Computed values

crystal & symmetry & case & method & remark & result & experiment \\
\hline
monoclinic DyNd$_{2}$Tl$_{3}$Se$_{6}$ & C2/m & - & r²SCAN+rVV10 & - & electron density of states mass 2.7 m_e; effective density of conduction states at 300 K 1.1e+20 per cm³; distance to the next conduction band 0.17 eV; hole mass 0.28 m_e; hole density of states mass 0.29 m_e; effective density of valence states at 300 K 4e+18 per cm³ & - \\
orthorhombic Co$_{2}$BaO$_{4}$ & Pmmn & - & r²SCAN+U & - & nearest neighbours (Co–O) 1.90 Å; nearest neighbours (Ba–O) 2.50 Å & - \\
monoclinic PuK$_{2}$F$_{7}$ & C2/c & - & r²SCAN & - & electron density of states mass 18 m_e; effective density of conduction states at 300 K 1.9e+21 per cm³; distance to the next conduction band of its spin 0.00 eV; distance to the conduction bottom of the other spin 0.85 eV; hole density of states mass 24 m_e; effective density of valence states at 300 K 3e+21 per cm³ & - \\
rhombohedral Zn$_{15}$Ag$_{2}$Sc$_{2}$ & R$\bar{3}$m & - & r²SCAN & - & formation energy -0.20 eV per atom & - \\
triclinic Si$_{3}$GeS$_{8}$ & P1 & - & PET-MAD-S 1.6+D3(BJ) (machine-learned potential) & - & bulk modulus 18 GPa & - \\
chalcopyrite silver gallium ditelluride & - & Te on the Ga site (Te$_{Ga}$), Δμ at the growth limit of lowest defect ΔH$_{f}$ & r²SCAN+rVV10 with HSE06 band edges & - & formation energy with Fermi level in mid gap 1.57 eV & - \\
Ag2InSnTe4 & I-42m & - & r²SCAN+rVV10 & - & daylight through a 10 nm film 59 %; width of hyperbolic range 0.26 eV; mean interband ε2 from 800 to 2500 nm 4.8 & - \\
Mg3P2 & Ia-3 & - & r²SCAN & - & formation energy -0.82 eV per atom & formation enthalpy = -466 kJ/mol (cubic) \\
cubic Ag$_{7}$Nb & Fm$\bar{3}$m & - & PET-OMat-S (machine-learned potential) & - & shear modulus (Hill average) 24.16 GPa; Young's modulus (Hill average) 66.79 GPa; elastic constant C11 111.8 GPa; elastic constant C12 86.15 GPa; elastic constant C44 36.90 GPa; Poisson's ratio (Hill average) 0.382 & - \\
orthorhombic Cu$_{5}$Pt$_{6}$Ge & Cmmm & - & r²SCAN & - & states at Fermi level with spin-orbit coupling 0.36 per eV per atom & - \\
InSb & P42/mnm & - & r²SCAN+rVV10 & - & mean Bader basin volume (In) 28.6 Å³; mean Bader basin volume (Sb) 44.4 Å³ & - \\
triclinic C$_{14}$H$_{12}$Cl$_{2}$O$_{2}$ & P$\bar{1}$ & - & r²SCAN+rVV10 & - & electrons per atom (filled shells, C 2p) 2.7; band centre from the valence band top (filled shells, C 2p) -5.42 eV; electrons per atom (filled shells, H 1s) 0.7; band centre from the valence band top (filled shells, H 1s) -5.95 eV; electrons per atom (filled shells, O 2p) 4.4; band centre from the valence band top (filled shells, O 2p) -4.34 eV & - \\
cubic Nb$_{2}$Lu$_{2}$O$_{7}$ & Fd$\bar{3}$m & - & r²SCAN & - & net magnetic moment 0.00 μB per atom & - \\
monoclinic Ga$_{2}$Zn$_{2}$Au$_{5}$ & C2/m & - & r²SCAN & - & bulk modulus 93 GPa & - \\
orthorhombic In$_{9}$Pd$_{2}$Sr$_{3}$ & Immm & - & r²SCAN & - & permittivity at 633 nm (ε1) -4.5; permittivity at 633 nm (ε2) 21 & - \\
orthorhombic stannous selenide & Pnma & uniaxial [001] strain of -0.75% & r²SCAN+rVV10 & - & longest distance from Se to its first shell of neighbours 2.779 Å; mean transverse strain 0.216 % & - \\
Nb2Ru3Si2 & R3m & - & HSE06 + spin-orbit coupling & - & undoped Seebeck coefficient (a, 600 K) -119 μV/K; undoped Seebeck coefficient (a, 900 K) -101 μV/K; undoped Seebeck coefficient (c, 600 K) -561 μV/K; undoped Seebeck coefficient (c, 900 K) -363 μV/K & - \\
Ba2CuH6O6 & P21/c, no. 14 & - & r²SCAN & - & bulk over shear modulus 2.05; longitudinal sound speed 4.34 km/s; transverse sound speed 2.36 km/s; mean sound speed 2.63 km/s; Debye temperature 354 K; minimum lattice thermal conductivity 1.0 W/(m K) & - \\
monoclinic Au$_{2}$Mn$_{2}$O$_{5}$ & P2/m & - & r²SCAN+U & - & formation energy -1.23 eV per atom & - \\
ZnSiSe3 & R-3 & - & r²SCAN+D3(BJ) & - & theoretical band gap 1.26 eV & - \\
tetragonal Ti$_{2}$SiGeTe$_{2}$ & P$\bar{4}$m2 & - & DFT-LDA & doubtful: it includes the strain energy of another functional's geometry & energy of mixing from TiGeTe and TiSiTe in the P4/nmm structure 8.727 meV/atom & - \\
trigonal AuPtSrBa & P3m1 & - & r²SCAN & - & quadrupole coupling size (Sr) 50.5 MHz; highest NQR line (Sr) 8.41 MHz & - \\
CrRuP & Pnma & +2.4% biaxial strain in the (001) plane, other dimensions held & PBEsol+DMFT & - & largest lasting moment of a d shell in the paramagnet 3.522 μB; largest instantaneous moment of a d shell 3.760 μB & - \\
PtSSe & C2/m & sheet, 3 layers & HSE06+D3 & doubtful: the k-mesh, or the interpolation on it, may be too coarse & cleavage energy 0.38 J/m² & - \\
monoclinic V$_{4}$Mn$_{3}$NaO$_{12}$ & C2/m & - & r²SCAN+U & - & permittivity at 633 nm (ε1) 1.5; permittivity at 633 nm (ε2) 3.6 & - \\
rhombohedral RuZnLa$_{2}$O$_{6}$ & R$\bar{3}$ & - & r²SCAN & - & Curie temperature 31 K; mean field temperature 40 K; Curie Weiss temperature 40 K; magnon bandwidth 14 meV; spin wave stiffness 51 meV Å²; exchange stiffness 0.33 pJ/m & - \\
triclinic CoCuP$_{2}$O$_{7}$ & P1 & - & r²SCAN+U & - & bulk modulus 99 GPa & - \\
rhombohedral GaHgSbTe & R3m & - & HSE06 + spin-orbit coupling & - & undoped carriers of each sign (300 K) 2.7e+17 per cm³; undoped carriers of each sign (600 K) 1.3e+18 per cm³; undoped carriers of each sign (900 K) 3.6e+18 per cm³ & - \\
3C-SiC covered by Ga$_{2}$O$_{3}$ & - & - & r²SCAN with hybrid band edges & a learned potential made the glass; this method failed its lab check & electron barrier -0.382 eV; hole barrier 2.847 eV & the interface of SiC with Ga2O3 (amorphous): conduction band offset = 0.89 eV (SiC's edge is the higher, amorphous Ga2O3 with 6H-SiC, by PVD, XPS Kraut method), valence band offset = 2.8 eV (SiC's edge is the higher, amorphous Ga2O3 with 6H-SiC, by PVD, XPS Kraut method) \\
KHSe3 & P-1 & (001) surface, 18.9 Å film & TASK & - & theoretical smallest direct gap 1.548 eV & - \\
tetragonal V$_{2}$InYO$_{8}$ & I$\bar{4}$m2 & - & r²SCAN & - & electron density of states mass 2.2 m_e; effective density of conduction states at 300 K 8.2e+19 per cm³; distance to the next conduction band 0.37 eV; hole mass 4.2 m_e; hole density of states mass 4.6 m_e; effective density of valence states at 300 K 2.5e+20 per cm³ & - \\
monoclinic WScN$_{3}$ & P2$_{1}$/m & vacancy on the W sublattice (V$_{W}$) & r²SCAN with HSE06 band edges & further charges may be stable & zero phonon line (hole capture at charge +1) 1.57 eV; relaxation energy (hole capture at charge +1) 0.72 eV; mean phonon energy (hole capture at charge +1) 57 meV; lower bound on the Huang Rhys factor (hole capture at charge +1) 12.5; emission peak if radiative (hole capture at charge +1) 0.86 eV & - \\